* La-Au-Al compound LaAu3Al2 (P6/mmm): GGA-PBE net moment 0.00 μB/atom
* gallium aluminum phosphide GaAl2P3 (Imm2), (100)-oriented surface, film thickness 7.7 Å: HSE06@PBE theoretical band gap 2.09 eV
* barium indium bromide BaIn2Br4 (Pmmn): r²SCAN+rVV10 hole mass in the heaviest direction 1.43 mₑ, holes' distance to the next band at their edge 1.05 eV, electrons' least distance to the next band, among the states near their edge 0.26 eV, holes' least distance to the next band, among the states near their edge 0.95 eV
* NaYZnSe3 (R3m): r²SCAN+rVV10 net moment 0.00 μB/atom
* Ca2PI (R-3m), under 2 GPa: GGA-PBEsol change in volume -4.805 %
* tantalum phosphide TaP (P6_3/mmc): MACE-MPA-0 (machine-learned potential) volume 15.1 Å³/atom
* rock-salt NaF (Fm-3m): r²SCAN+rVV10 density 2.92 g/cm³, energy above competing phases -625 meV/atom, cohesive energy 3.99 eV/atom; vs measured: density = 2.804 g/cm³ (cubic, single crystal, 300 K), cohesive energy = 3.96 eV per atom (NaCl type)
* cesium potassium gold oxide Cs2KAuO (Cmcm): r²SCAN+rVV10 volume 33.3 Å³/atom